First-principles data

Q: What does r2SCAN meta-GGA give for Ag8SiS6 (space group Pna21) (remark: it relaxed far from the starting structure)?
A: The cohesive energy (Ec) is 3.31 eV atom⁻¹.